Calculated properties

Within r²SCAN+rVV10, Al3Pt2Co3 [R-3m, #166] (remark: another spin order may be lower) is found to have a net moment per formula unit of 5.33 μB.
TlLiRb2Cl6 [Fm-3m, #225] was studied in r²SCAN+rVV10, where its net moment per formula unit equals 0.00 μB.
Within r2SCAN meta-GGA, TcCe2 [I4/mmm, #139] is found to have a net moment per formula unit of 0.00 μB.
CeYNi2Bi2 [P-4m2] was studied in r2SCAN meta-GGA (remark: another spin order may be lower), where its net moment per formula unit equals 0.95 μB.